| Formula | Space group | Case | Functional | Remark | Result | observed |
|---|---|---|---|---|---|---|
| Hf$_{2}$Ta$_{4}$Ge$_{3}$C$_{3}$ | No. 15 | - | DFT-r2SCAN | - | atomic volume 14.6 Å3/atom | - |
| Ba$_{4}$Au$_{3}$Ge | No. 25 | - | DFT-r2SCAN | metallic, and in good metals electrons carry most of the heat | B/G ratio 2.43; compressional wave velocity 2.65 km/s; transverse acoustic velocity 1.37 km/s; mean sound speed 1.53 km/s; Debye characteristic temperature 141 K; minimum lattice thermal conductivity 0.29 W/(m K) | - |
| Cs$_{2}$InBi$_{2}$ | No. 12 | - | r2SCAN+rVV10 | - | D(E$_{F}$) 0.30 per eV per atom | - |
| Zr$_{2}$IrAs | No. 11 | - | DFT-r2SCAN | - | ⟨V$_{Bader}$⟩(Zr) 14.1 Å^3; ⟨V$_{Bader}$⟩(Ir) 25.7 Å^3; ⟨V$_{Bader}$⟩(As) 22.7 Å^3 | - |
| CaGeO$_{3}$(10$\bar{1}$1) surface | No. 148 | - | DFT-r2SCAN | - | surface energy γ 0.95 J/m2 | - |
| Nb6FeIr | Pm-3 | - | DFT-r2SCAN | - | site-averaged Fe spin moment (incl. induced contributions) 1.57 Bohr magnetons | - |
| Al4GaAs5 | I-4 | - | DFT-r2SCAN | - | bulk modulus 76 GPa | - |
| NaH$_{3}$Se$_{2}$O$_{6}$ | No. 14 | structure relaxed at the r²SCAN level | QSGW with the vertex | - | theoretical VBM–CBM gap 8.33 eV | optical gap 4.9 eV (single crystal, 298 K, approximate value, optical absorption edge) |
| ZrCuGa(110) surface | No. 216 | 8.4 Å thick film | PET-OMAD-S (machine-learned potential) | - | surface energy γ 1.91 J/m2 | - |
| SiI$_{4}$ | No. 205 | - | DFT-r2SCAN | - | formation energy per atom -0.43 eV per atom | formation enthalpy -189.5 kJ/mol (298 K) |
| MgZrCl$_{6}$ | No. 163 | at T = 300 K | r2SCAN+rVV10 | - | phonon frequency below which 50% of the heat is carried 39 cm^-1; phonon frequency below which 90% of the heat is carried 83 cm^-1 | - |
| Sr$_{2}$Ti$_{2}$O$_{5}$ | No. 123 | - | r2SCAN+U | - | formation energy per atom -3.16 eV per atom | - |
| Y$_{2}$Sc$_{6}$O | No. 139 | - | DFT-r2SCAN | - | plasma frequency ω$_{p}$ 1.58 eV; Fermi velocity v$_{F}$ (rms) 1.39 ×10⁵ m/s; resistivity–mean free path product (ρλ) 29.6 ×10⁻¹⁶ Ω m²; smallest intraband plasma frequency 1.35 eV; highest plasma frequency ω$_{p}$ in any direction 1.69 eV; product of resistivity and electron mean free path along the most favourable axis 26.1 ×10⁻¹⁶ Ω m² | - |
| BS | P-3m1 | on the lattice of BSe | HSE06+BSE | - | exciton binding energy (lowest direct state) 0.409 eV; optical gap (lowest bright exciton) 3.182 eV; refractive index n at 589 nm with electron-hole interaction 2.638 | - |
| CsHgTaCl6 | P312 | - | r2SCAN+rVV10 | - | Cl-site V$_{zz}$ 8.45 ×10²¹ V/m²; η of the EFG at Cl 0.27; Cl quadrupolar coupling constant C$_{Q}$ (absolute value) 16.7 MHz; highest-frequency Cl NQR line 8.44 MHz | - |
| Sr3B2S6 | C2/c | - | DFT-HSE06 | - | formation energy per atom -1.52 eV per atom | - |
| CaNi$_{2}$Rh$_{3}$ | No. 191 | - | DFT-r2SCAN | - | 3d-projected local density of states at the Fermi level per eV per calcium atom 0.15; 3d-projected local density of states at the Fermi level per eV per nickel atom 1.10; 4d-projected local density of states at the Fermi level per eV per rhodium atom 1.13 | - |
| In$_{2}$Te$_{2}$S | No. 109 | - | r2SCAN+rVV10 and r2SCAN | - | electron Fröhlich parameter α$_{e}$ 0.794; conduction-band polaron binding energy 15 meV; electron effective mass including polaronic renormalisation 0.27 mₑ; hole–LO-phonon Fröhlich coupling α$_{h}$ 1.24; E$_{bind}$ of the hole polaron 24 meV; polaron-renormalised hole mass 0.64 mₑ | - |
| SrLaCu4 | Pmmm | - | DFT-r2SCAN | - | density 6.24 g/cm3; formation energy ΔE$_{cp}$ relative to the most competing phases 37 meV/atom; cohesive energy (E$_{coh}$) 3.65 eV per atom; DOS at the Fermi level 0.64 per eV per atom | - |
| AgCuIn | No. 187 | - | DFT-r2SCAN | - | lattice parameter a 4.609 Å; length of lattice vector c 11.15 Å; density 9.267 g/cm3; mean nearest-neighbour (NN) spacing 2.669 Å; shortest In–neighbor distance in the first coordination shell 2.661 Å; largest In–ligand distance in the first coordination shell 3.066 Å | - |
| Au(111) on Al2O3(11−20) (corundum structure) | - | - | r2SCAN+rVV10 | - | interlayer distance at the interface 2.29 Å | - |
| hexagonal WN(10$\bar{1}$0)/cubic SnF$_{3}$(100) | - | - | r2SCAN+rVV10 with HSE06 band edges | this method failed a lab check: a barrier's change between two metals on one substrate | n-type barrier height 0.90 eV; p-type barrier height 3.07 eV | - |
| Sr2ZnSi | Amm2 | - | DFT-HSE06 | - | transverse elastic wave velocity in the polycrystal 2.504 km/s; elastic Debye temperature θ$_{D}$ 264.6 K | - |
| SrCaCu$_{2}$Ge$_{2}$ | No. 164 | - | DFT-r2SCAN | - | magnetic moment 0.07 Bohr magnetons per atom | - |
| K$_{2}$CuGa$_{3}$Se$_{6}$ | No. 15 | - | vdW-DF2 | - | lattice parameter a 11.484 Å; cell length b 11.508 Å; length of lattice vector c 21.318 Å; angle β between lattice vectors a and c 97.84 deg | - |
| YPd2Sn2 | I4/mmm | - | DFT-r2SCAN | - | plasma frequency ω$_{p}$ 5.33 eV; Fermi velocity v$_{F}$ (rms) 6.85 ×10⁵ m/s; resistivity–mean free path product (ρλ) 13.0 ×10⁻¹⁶ Ω m²; smallest intraband plasma frequency 4.81 eV; highest plasma frequency ω$_{p}$ in any direction 6.24 eV; product of resistivity and electron mean free path along the most favourable axis 9.69 ×10⁻¹⁶ Ω m² | - |
| BaCaMo$_{2}$O$_{8}$ | No. 119 | - | DFT-r2SCAN | - | ⟨V$_{Bader}$⟩(Ba) 22.5 Å^3; ⟨V$_{Bader}$⟩(Ca) 13.2 Å^3; ⟨V$_{Bader}$⟩(Mo) 11.2 Å^3; ⟨V$_{Bader}$⟩(O) 18.4 Å^3 | - |
| ThCr2Si2-type Ir₂TbSi₂ | - | - | DFT-r2SCAN | - | bulk resistivity times mean free path along the axis where the product is largest 20.4 ×10⁻¹⁶ Ω m² | - |
| SrScAg2 | P4/mmm | - | DFT-r2SCAN | - | 4d-projected local density of states at the Fermi level per eV per strontium atom 1.02; 3d-projected local density of states at the Fermi level per eV per scandium atom 1.31; 4d-projected local density of states at the Fermi level per eV per silver atom 0.063 | - |
| Y3ONS2 | C2/m | C on O's site | r2SCAN with HSE06 band edges | further charges may be stable | (4+/3+) defect level above the top of the valence band 1.13 eV; (4+/3+) defect level below the bottom of the conduction band 2.11 eV; (3+/-) defect level above the top of the valence band 2.01 eV; (3+/-) defect level below the bottom of the conduction band 1.23 eV; (-/2-) defect level above the top of the valence band 2.64 eV; (-/2-) defect level below the bottom of the conduction band 0.60 eV | - |
| SrMg$_{4}$La | No. 216 | Zn at the Mg position, 1-in-16 replacement | DFT (LDA) | - | density of states within about 0.4 eV of the Fermi energy 0.859 states/eV per atom | - |
| C8H9N3O2S2 | P-1 | - | DD-RSH-CAM | - | theoretical VBM–CBM gap 5.09 eV | - |